Simulation summary

crystal  symmetry  functional  V/N [Å3/atom]
CoRh14Pt  Amm2  r2SCAN meta-GGA  13.7